DFT results

Sb2TeSe2 (R-3m) by r2SCAN+D3 -> formation energy from the elements -0.19 eV per atom
C14H30CuN8O2S2 (P-1) by HSE06 -> computed lowest direct bandgap 3.70 eV
RhZn₂ intermetallic (Fddd) by r2SCAN -> Rh-site Vzz -2.74 ×10²¹ V/m², EFG asymmetry parameter η at the Rh site 0.60, Zn-site Vzz -4.65 ×10²¹ V/m², EFG asymmetry parameter η at the Zn site 0.75, size of the Zn NMR quadrupolar coupling CQ 13.7 MHz, maximum zinc nuclear quadrupole resonance (NQR) frequency 3.78 MHz
ScMoB4 (Immm) by r2SCAN -> free-carrier plasma frequency 5.50 eV, Fermi velocity vF (rms) 5.69 ×10⁵ m/s, ρλ 10.3 ×10⁻¹⁶ Ω m², minimum unscreened plasma frequency 4.41 eV, ωp,max 6.07 eV, resistivity scaling figure of merit ρλ for the best axis 8.82 ×10⁻¹⁶ Ω m²
manganese iron germanide MnFeGe (P3̄m1) by r2SCAN -> avg. Bader vol. (Mn) 11.3 Å^3, avg. Bader vol. (Fe) 12.1 Å^3, avg. Bader vol. (Ge) 16.0 Å^3
molybdenum silicide Mo₂Si (P3̄m1) by MS2 -> formation energy from the elements 0.03 eV per atom
La₂Cu₃Ga intermetallic (Fmmm), (001) slab, top layer a half layer of CuGa, then 2 Cu and, on the other side, top layer a half layer of CuGa, then 2 La by r2SCAN -> mean specific surface energy 1.23 J/m2, average of the principal surface stresses (mean of both faces, tension positive) 0.7 N/m
Ni2IrGa3 (P4/mmm) by r2SCAN -> avg. Bader vol. (Ni) 12.1 Å^3, avg. Bader vol. (Ir) 17.9 Å^3, avg. Bader vol. (Ga) 11.2 Å^3
SrGaB2O6 (R-3), +1% biaxial strain in the (0001) plane, other dimensions held by r2SCAN -> lowest q = 0 optical phonon frequency ν_opt (minus sign if imaginary) 122.1 cm^-1
NH₄CsF₂ (Pnma) by r2SCAN -> per-atom electron population of the occupied Cs(5p) states 6.0, mean energy of the filled cesium 5p states measured from the valence band edge -4.90 eV, per-atom electron population of the occupied N(2p) states 4.3, mean energy of the filled nitrogen 2p states measured from the valence band edge -5.24 eV, per-atom electron population of the occupied H(1s) states 0.4, mean energy of the filled hydrogen 1s states measured from the valence band edge -5.57 eV
hafnium zinc germanide Hf₂ZnGe₄ (Cmcm) by r2SCAN -> computed band gap with SOC 0.00 eV
PbI2 on BiBrTe by r2SCAN+rVV10 -> interfacial binding energy (Eb) 9.43 meV/Å^2, separation between the two sheets 3.755 angstrom, interface dipole barrier -0.038 eV
indium gallium oxide In₇GaO₁₂ (C2/c), neutral O vacancy, 8f site at (0.13, 0.37, 0.04), O-rich conditions by r2SCAN -> formation energy 4.01 eV
magnesium mercury sulfide MgHg₃S₄ (P4̄3m) by r2SCAN+rVV10 -> formation energy from the elements -0.55 eV per atom
zirconium silver nitride Zr₂AgN (Cmcm) by r2SCAN -> per-atom electron population of the occupied Zr(4d) states 2.8, Zr 4d-band center vs. EF (occupied states) -2.65 eV, per-atom electron population of the occupied Ag(4d) states 9.7, Ag 4d-band center vs. EF (occupied states) -5.15 eV, per-atom electron population of the occupied N(2p) states 4.1, N 2p-band center vs. EF (occupied states) -5.22 eV
NiRhTaO6 (P42nm) by r2SCAN+U -> computed lowest direct bandgap 0.40 eV, computed band gap with SOC 0.33 eV
Sc2HfPt9 (P4/mmm) by r2SCAN -> absorption cross section per particle volume (C_abs/V) for a small sphere immersed in water, 400 to 700 nm 6.8 μm²/μm³, absorption cross section per particle volume (C_abs/V) for a small sphere immersed in water, 700 to 1350 nm 3.3 μm²/μm³
vanadium selenide V₅Se₄ (C2/m), T = 300 K by r2SCAN -> median group speed of heat-carrying modes in the direction of best heat conduction 2.2 km/s, median relaxation time τ of the heat carriers in the direction of maximum thermal conductivity 11 ps
tantalum pentoxide (Pmmn), -3% [010] uniaxial strain by r2SCAN (remark: without LO-TO splitting) -> highest optical phonon frequency at Γ 1053 cm^-1
alpha-Rb₂Al₂O(BO₃)₂ by r2SCAN -> per-atom electron population of the occupied O(2p) states 5.1, mean energy of the filled oxygen 2p states measured from the valence band edge -2.45 eV
Cs₃AlGe₂O₇ (C2/c) by r2SCAN -> average self-force constant of Cs 34 N/m, average self-force constant of Al 455 N/m, average self-force constant of Ge 595 N/m, average self-force constant of O 252 N/m
crystalline Mo3Cd on amorphous ZrO2 with 2 O/nm² between them by r2SCAN (remark: a learned potential made the glass; this method failed its lab check) -> gate electrode EWF 3.961 eV
magnesium mercury selenide MgHg₄Se₅ (I4̄m2), mobile holes (h⁺) by r2SCAN + SOC (remark: The undoped crystal's own electrons and holes change the coefficient by 10 μV/K or more up to 10¹⁹ per cm³ at 300 K, up to 10²⁰ at 600 K and up to 10²⁰ at 900 K, and the second set's often at heavier doping and lower temperature too. Those values, of which some even have their sign reversed, hang on the gap, and on giving electrons and holes the same relaxation time. r2SCAN can close a real gap. HSE06 gives these bands a gap of 0.32 eV) -> Seebeck coefficient S at T = 300 K and doping concentration 1e+18 cm⁻³ -54 μV/K, Seebeck coefficient S at T = 300 K and doping concentration 1e+19 cm⁻³ 157 μV/K, Seebeck coefficient S at T = 300 K and doping concentration 1e+20 cm⁻³ 130 μV/K, Seebeck coefficient S at T = 300 K and doping concentration 1e+21 cm⁻³ 43 μV/K
tin nickel fluoride Sn₂NiF₆, two-dimensional (2D) nanosheet by PBEsol -> ionization energy 6.32 eV
CoGe13Si17P (P1) by r2SCAN -> per-atom electron population of the occupied Co(3d) states 7.8, mean energy of the filled cobalt 3d states measured from the valence band edge -2.18 eV, per-atom electron population of the occupied Ge(4s) states 1.3, mean energy of the filled germanium 4s states measured from the valence band edge -9.28 eV, per-atom electron population of the occupied Ge(4p) states 2.7, mean energy of the filled germanium 4p states measured from the valence band edge -3.70 eV
mercury zinc sulfide HgZnS₂ (P4̄m2), mobile holes (h⁺) by r2SCAN + SOC (remark: The undoped crystal's own electrons and holes change the coefficient by 10 μV/K or more up to 10¹⁸ per cm³ at 900 K, and the second set's often at heavier doping and lower temperature too. Those values hang on the gap, and on giving electrons and holes the same relaxation time. r2SCAN usually makes a gap too narrow. HSE06 gives these bands a gap of 1.54 eV) -> maximum S²σ/τ at 300 K 8.4 ×10¹⁰ W/(m K² s), maximum S²σ/τ at 600 K 31 ×10¹⁰ W/(m K² s), maximum S²σ/τ at 900 K 61 ×10¹⁰ W/(m K² s)
Cs2Zn7CdP2As4 (Fmm2) by WC -> average DOS within approximately ±0.4 eV of the Fermi level 0.093 states/eV per atom
LiEu2IrO6 (P21/c), 193Ir Mössbauer spectrum by r2SCAN -> δIS (Ir, rel. to Ir metal) 0.51 mm/s
strontium magnesium iridium oxide Sr₂MgIrO₆ (I4/m) by r2SCAN -> maximum magnetic moment on an individual atom 1.11 μB, magnetisation μ0M 0.00 T, E(lowest non-FM order) − E(FM) -83 meV per magnetic atom
YSc5N6 (C2/m), Y vacancy by r2SCAN with HSE06 band edges -> transition level ε(3-/3+) measured from the VBM 0.23 eV, transition level ε(3-/3+) measured down from the CBM 0.72 eV
Sc₂FeRu₃ intermetallic (R3̄m), 99Ru Mössbauer spectroscopy by r2SCAN -> δIS (Ru, rel. to Ru metal) 0.20 mm/s, quadrupolar coupling constant at the Ru nucleus 0.26 mm/s, Ru-site Vzz 3.37 ×10²¹ V/m², EFG asymmetry parameter η at the Ru site 0.50
CaSc₃Al₈ intermetallic (P3m1) by r2SCAN -> free-carrier plasma frequency 3.90 eV, Fermi velocity vF (rms) 4.11 ×10⁵ m/s, ρλ 14.4 ×10⁻¹⁶ Ω m², minimum unscreened plasma frequency 3.73 eV, ωp,max 4.22 eV, resistivity scaling figure of merit ρλ for the best axis 12.8 ×10⁻¹⁶ Ω m²